Computed values

Task: estimate the DFT-PBE result for As1 Ho1 (Fm-3m, #225).
Answer: cell volume 198.2 Å³ and number of formula units Z 4

Q: What does Tersoff (force field) give for high quartz (SiO2)?
A: The unit cell volume (Z = 3) is 128.5 Å³ and the volume per atom is 14.28 Å³.

Task: estimate the DFT-r2SCAN result for Cl4 I5 Re3 (P2_1/m, #11).
Answer: unit cell volume (Z = 2) 867.6 Å³

Task: estimate the DFT-PBE result for ZrWC2 (R-3m).
Answer: unit cell volume (hexagonal axes, Z = 3) 138.7 Å³

Q: What does DFT-r2SCAN give for As2 Ca1 O6 (C2/c, #15)?
A: The cell volume V (72 atoms) is 1158 Å³.

Task: estimate the DFT-r2SCAN result for Co6 Mg1 Si6 (P6/mmm, #191).
Answer: unit cell volume 151.0 Å³, number of atoms in the cell 13 and volume per atom 11.61 Å³

Q: What does PBE+D3(BJ) give for AlB7N8 (P-6m2)?
A: The unit cell volume is 158.5 Å³ and the number of formula units Z is 1.

Q: What does r2SCAN+rVV10 give for As1 Ba1 Li1 (P-6m2, #187)?
A: The unit cell volume is 80.37 Å³ and the number of atoms in the cell is 3.

Q: What does RPBE give for La4AsN3 (Pm-3m)?
A: The volume of the conventional unit cell is 179.4 Å³, the number of atoms in the cell is 8 and the volume per atom is 22.42 Å³.

Task: estimate the DFT-r2SCAN result for As3 Cu6 Na1 (Cm, #8).
Answer: unit cell volume 684.8 Å³ and number of atoms in the cell 40

Q: What does MS-B86bl give for Ag1 Zr3 (I4/mmm, #139)?
A: The unit-cell volume (8 atoms) is 169.7 Å³.

Q: What does r2SCAN+rVV10 give for F6 Li2 Th1 (P321, #150)?
A: The unit-cell volume is 98.10 Å³, the number of formula units Z is 1 and the volume per atom is 10.90 Å³.